Calculated properties

According to GGA-PBEsol, Al7P2AsSb4 (R3m) has a conventional cell volume (hexagonal axes, Z = 3) of 1080 Å³. According to LDA, MnSn4 (Im-3m) has a unit cell volume of 238.4 Å³ and a number of formula units Z of 2. At the r2SCAN+rVV10 level, chalcopyrite ZnSiSb2 shows a volume of the unit cell of 433.8 Å³, a number of formula units Z of 4 and a volume per atom of 27.11 Å³. According to GGA-PBE, phase III KNO3 has a volume of the conventional unit cell (hexagonal axes, 15 atoms) of 251.2 Å³. According to r2SCAN+rVV10, Rb3NpPu2Se6 (C2/m, #12) has a unit cell volume of 764.2 Å³ and a number of atoms in the cell of 24. At the HSE level, Sr2VInAl2S8 (P-42m, #111) shows a unit cell volume (Z = 1) of 349.0 Å³. According to r²SCAN, RbAu4In6 (P-6m2, #187) has a unit cell volume (Z = 1) of 260.2 Å³ and a volume per atom of 23.66 Å³. At the PET-OMat-S (machine-learned potential) level, KYO2 (R-3m, #166) shows a unit cell volume (hexagonal axes, 12 atoms) of 196.7 Å³. According to LAK, LaPtZn (P-6m2) has a conventional cell volume of 70.83 Å³ and a number of formula units Z of 1. At the CHGNet 0.3.0 (machine-learned potential) level, HfZrO4 (Pc, #7) shows a unit cell volume (12 atoms) of 138.3 Å³. According to r²SCAN, CsHSO3 (R3m, #160) has a conventional cell volume (hexagonal axes) of 301.9 Å³ and a number of formula units Z of 3. According to HISS, Pt3Al (P-6m2, #187) has a volume of the conventional unit cell (4 atoms) of 58.98 Å³.